First-principles data

r²SCAN + spin-orbit coupling run on Y2Cu2O2TeSe (space group P4mm), electrons finished: (S²σ/τ)_max at T = 300 K = 14 ×10¹⁰ W/(m K² s), (S²σ/τ)_max at T = 600 K = 41 ×10¹⁰ W/(m K² s), (S²σ/τ)_max at T = 900 K = 67 ×10¹⁰ W/(m K² s)
GGA-PBEsol run on tetragonal Ga4Sc2Ca4O13 (space group I-42m) finished: VRH shear modulus G = 22.86 GPa, VRH Young's modulus = 63.00 GPa, highest zone-center phonon frequency of the computed cell = 712.2 cm-1, excess enthalpy over a mechanical mixture of I-43m Ca4Sc6O13 and I-43m Ca4Ga6O13 = 4.922 meV atom⁻¹, polycrystalline Poisson's ratio ν (Hill average) = 0.378, longitudinal sound velocity vl (polycrystalline) = 5.986 km s⁻¹
r²SCAN run on ScCuAg2 (space group I-4m2) finished: Sc-site Vzz = 1.93 ×10²¹ V/m², asymmetry parameter of the electric field gradient at Sc = 0.00, absolute value of the nuclear quadrupole coupling constant of scandium = 10.2 MHz, highest nuclear quadrupole resonance frequency of scandium = 2.20 MHz, Cu-site Vzz = -1.57 ×10²¹ V/m², asymmetry parameter of the electric field gradient at Cu = 0.00
r²SCAN+rVV10 run on PtTe2(0001) (P-3m1) on top of MgF2(101) (P4_2/mnm) (remark: this method failed a lab check: work of separation) finished: work of separation per unit area = 0.259 J m-2
RPA@r²SCAN run on monoclinic GaAlO2 (space group Cc) finished: excess enthalpy over a mechanical mixture of Imm2 GaO and Imm2 AlO = -44.65 meV atom⁻¹
r²SCAN run on rutile germanium oxide, interstitial Ag diffusion, +2 charge state, unpaired electrons: 1 finished: Em along [0 0 1] = 0.31 eV, migration barrier ΔEm in all three dimensions (upper limit) = 1.88 eV
PET-MAD-S 1.6 (machine-learned potential) run on LaHg2Tl (space group Fm-3m) finished: ΔHf = -0.45 eV atom⁻¹
r²SCAN+U run on cubic Mo2ZnO4 (space group Fd-3m), temperature: 300 K finished: third- to second-order force ratio F3/F2 in percent at classical thermal displacements = 17, percent 4-phonon contribution to τ⁻¹ of heat-carrying phonons = 13, percentage of lattice thermal conductivity from wave-like tunnelling = 1